formula & space group & method & remark & result \\
\hline
Hf4TiMo & Amm2 & HSE & - & cell volume V 246.7 Å³; number of atoms in the cell 12 \\
Mg$_4$Bi$_2$N & I4/mmm, No. 139 & LAK & - & cell volume V (Z = 2) 294.7 Å³ \\
LuBi$_2$O$_4$Cl & P4/mmm, No. 123 & r²SCAN & - & unit cell volume 131.5 Å³; number of formula units Z 1; volume per atom 16.43 Å³ \\
Fe$_4$N & I4/mmm, No. 139 & r²SCAN & - & unit cell volume (Z = 2) 107.4 Å³ \\
LiCu$_2$S$_2$ & I4/mmm, No. 139 & r²SCAN & - & unit cell volume (Z = 2) 165.1 Å³; volume per atom 16.51 Å³ \\
La$_2$NiIrC$_4$ & Pmm2, No. 25 & r²SCAN+rVV10 & - & volume of the conventional unit cell 115.0 Å³; number of atoms in the cell 8 \\
ScSn$_2$BiO$_6$ & P4/mmm, No. 123 & MACE-MPA-0 (machine-learned potential) & - & unit-cell volume 147.1 Å³; number of atoms in the cell 10 \\
K$_2$MgZrS$_4$ & P2/m, No. 10 & GGA-PBEsol & - & unit-cell volume 179.9 Å³; number of atoms in the cell 8; volume per atom 22.48 Å³ \\
AlB3P4 & Imm2 & PET-MAD-S 1.6+D3(BJ) (machine-learned potential) & doubtful: it relaxed to a cell whose proportions differ from the given one's by over 8% & conventional cell volume 301.0 Å³; number of formula units Z 2 \\
AlInO$_3$ & R3c, No. 161 & PET-MAD-S 1.6 (machine-learned potential) & - & conventional cell volume (hexagonal axes) 305.7 Å³; number of formula units Z 6 \\
rock-salt CdS & Fm$\bar{3}$m, No. 225 & r²SCAN+rVV10 & - & unit cell volume (Z = 4) 161.1 Å³; volume per atom 20.13 Å³ \\
Li$_2$PbF$_6$ & P$\bar{3}$1m, No. 162 & revTPSS & - & cell volume 103.5 Å³; number of formula units Z 1 \\
Ta$_3$W$_3$Mo & R3m, No. 160 & GGA-PBEsol & - & unit cell volume (hexagonal axes) 342.5 Å³; number of formula units Z 3 \\
YAuSi & P6$_3$mc, No. 186 & GGA-PBE & - & cell volume V (Z = 2) 124.5 Å³; volume per atom 20.75 Å³ \\
AuGaSiO$_5$ & P2$_1$/c, No. 14 & r²SCAN & - & cell volume 374.7 Å³; number of formula units Z 4; volume per atom 11.71 Å³ \\
K$_2$RaPtO$_4$ & I$\bar{4}$m2, No. 119 & r²SCAN & - & cell volume V 290.9 Å³; number of atoms in the cell 16; volume per atom 18.18 Å³ \\
Ti$_2$Sb & I4/mmm, No. 139 & r²SCAN & - & conventional cell volume 228.8 Å³; number of formula units Z 4 \\
Al2SeS & Pmn21 & LDA & doubtful: it relaxed to a cell whose proportions differ from the given one's by over 8% & volume of the unit cell 184.3 Å³; number of formula units Z 2; volume per atom 23.03 Å³ \\
HgZnS$_2$ & R$\bar{3}$m, No. 166 & GGA-PBE & - & conventional cell volume (hexagonal axes) 229.4 Å³; number of formula units Z 3 \\
ThOsIrSi$_2$ & P4/nmm, No. 129 & r²SCAN & - & cell volume V (10 atoms) 173.9 Å³ \\
Ni$_5$Au & P4/mmm, No. 123 & optB88-vdW & - & cell volume 72.70 Å³; number of atoms in the cell 6; volume per atom 12.12 Å³ \\
SrCa$_4$Rh$_2$ & Ima2, No. 46 & r²SCAN & - & volume of the unit cell (Z = 4) 878.4 Å³; volume per atom 31.37 Å³ \\
Na$_3$Ba$_2$V$_2$Se$_8$ & P1, No. 1 & r²SCAN & - & unit cell volume 442.7 Å³; number of atoms in the cell 15 \\
Ca$_2$SnS$_2$Se$_2$ & I4/mmm, No. 139 & GGA-PBEsol & - & volume of the conventional unit cell 357.9 Å³; number of atoms in the cell 14 \\
RuSi4P4 & P1 & MACE-MPA-0 (machine-learned potential) & - & volume of the conventional unit cell (9 atoms) 151.0 Å³ \\
TaNbP2 & C2 & GGA-PBEsol & - & unit cell volume 372.9 Å³; number of atoms in the cell 24 \\
TaNbRu$_4$Rh$_2$ & P4/mmm, No. 123 & GGA-PBEsol & - & unit cell volume 114.1 Å³; number of formula units Z 1 \\
Dy$_2$FeN$_3$ & Immm, No. 71 & r²SCAN & - & conventional cell volume 150.6 Å³; number of atoms in the cell 12 \\
BaPtSi$_3$ & I4mm, No. 107 & HSE12s & - & cell volume 194.0 Å³; number of formula units Z 2 \\
AlB$_6$N$_7$ & R3, No. 146 & GFN1-xTB (tight binding) & - & unit cell volume (hexagonal axes, Z = 3) 422.3 Å³ \\
Bi3Mn4O12(NO3) & P312 & r²SCAN+U+rVV10 & - & unit cell volume (Z = 1) 277.8 Å³ \\
BiIrF$_6$ & R$\bar{3}$, No. 148 & r²SCAN & - & unit cell volume (hexagonal axes, 24 atoms) 357.0 Å³ \\